When Pd$_{3}$CaBa$_{2}$O$_{6}$ in Fmmm is calculated with r²SCAN, the conduction-band density-of-states effective mass is 6.7 m_0, the CB effective density of states at room temperature is 4.4e+20 per cm³, the energy separation to the next conduction band is 0.00 eV, the effective mass of holes is 4.1 m_0, the m*$_{DOS}$,h is 7.9 m_0 and the effective DOS N$_{v}$ (T = 300 K) is 5.6e+20 per cm³.
When MnCaF$_{4}$ in P4/nbm is calculated with r2SCAN+U, the conduction-band density-of-states effective mass is 0.55 m_0, the CB effective density of states at room temperature is 1e+19 per cm³, the energy difference from the first conduction band to the next with the same spin is 1.01 eV, the effective mass of holes is 12 m_0, the m*$_{DOS}$,h is 15 m_0 and the effective DOS N$_{v}$ (T = 300 K) is 1.5e+21 per cm³.